Computed values

- Mn2Er2O7 (Fd-3m, cubic): r2SCAN+U rigidity modulus 126 GPa, modulus of elasticity in tension 316 GPa, Poisson's coefficient ν 0.25, theoretical density 7.74 g/cm³, K 215 GPa, universal elastic anisotropy (A_U) 0.00
- AgPd2Sc4 (R-3m, rhombohedral): r2SCAN rigidity modulus 24.7 GPa, modulus of elasticity in tension 67.8 GPa, Poisson's coefficient ν 0.37, theoretical density 5.87 g/cm³, K 88.8 GPa, universal elastic anisotropy (A_U) 1.0